Crystal  Space group  Theory  Result
orthorhombic Ir$_5$Ti$_2$Ge  Pbam  r2SCAN  plasma energy 2.45 eV; rms Fermi velocity ⟨v_F²⟩^(1/2) 2.98 ×10⁵ m/s; electrical resistivity times electron MFP 26.5 ×10⁻¹⁶ Ω m²; plasma frequency along the direction where it is lowest 2.05 eV; maximum plasma frequency 2.98 eV; resistivity–mean free path product along the best axis 18.6 ×10⁻¹⁶ Ω m²
tetragonal MgNd$_2$Ge$_2$  P4/mbm  r2SCAN  plasma energy 2.48 eV; rms Fermi velocity ⟨v_F²⟩^(1/2) 4.16 ×10⁵ m/s; electrical resistivity times electron MFP 35.5 ×10⁻¹⁶ Ω m²; plasma frequency along the direction where it is lowest 2.21 eV; maximum plasma frequency 2.94 eV; resistivity–mean free path product along the best axis 26.1 ×10⁻¹⁶ Ω m²
orthorhombic Y$_5$As$_4$Se  Immm  r2SCAN  plasma energy 3.35 eV; rms Fermi velocity ⟨v_F²⟩^(1/2) 7.62 ×10⁵ m/s; electrical resistivity times electron MFP 34.4 ×10⁻¹⁶ Ω m²; plasma frequency along the direction where it is lowest 3.01 eV; maximum plasma frequency 3.66 eV; resistivity–mean free path product along the best axis 28.9 ×10⁻¹⁶ Ω m²
cubic Sr$_6$Si$_2$ON  Fm-3m  r²SCAN+rVV10  plasma energy 2.31 eV; rms Fermi velocity ⟨v_F²⟩^(1/2) 3.09 ×10⁵ m/s; electrical resistivity times electron MFP 33.0 ×10⁻¹⁶ Ω m²
hexagonal In$_3$AgPd$_2$La$_3$  P-62m  r2SCAN  plasma energy 3.14 eV; rms Fermi velocity ⟨v_F²⟩^(1/2) 4.05 ×10⁵ m/s; electrical resistivity times electron MFP 22.8 ×10⁻¹⁶ Ω m²; plasma frequency along the direction where it is lowest 2.15 eV; maximum plasma frequency 4.51 eV; resistivity–mean free path product along the best axis 11.4 ×10⁻¹⁶ Ω m²
monoclinic Pt$_3$Pd$_4$Mg  C2/m  r2SCAN  plasma energy 3.44 eV; rms Fermi velocity ⟨v_F²⟩^(1/2) 2.27 ×10⁵ m/s; electrical resistivity times electron MFP 11.4 ×10⁻¹⁶ Ω m²; plasma frequency along the direction where it is lowest 3.15 eV; maximum plasma frequency 3.68 eV; resistivity–mean free path product along the best axis 10.5 ×10⁻¹⁶ Ω m²
cubic Sn$_4$Cu$_4$Sr$_3$  I-43m  r2SCAN  plasma energy 3.59 eV; rms Fermi velocity ⟨v_F²⟩^(1/2) 5.33 ×10⁵ m/s; electrical resistivity times electron MFP 21.4 ×10⁻¹⁶ Ω m²
orthorhombic AlGa$_2$CuIr$_2$Zr$_3$  Amm2  r2SCAN  plasma energy 3.55 eV; rms Fermi velocity ⟨v_F²⟩^(1/2) 6.44 ×10⁵ m/s; electrical resistivity times electron MFP 26.6 ×10⁻¹⁶ Ω m²; plasma frequency along the direction where it is lowest 1.27 eV; maximum plasma frequency 5.78 eV; resistivity–mean free path product along the best axis 10.3 ×10⁻¹⁶ Ω m²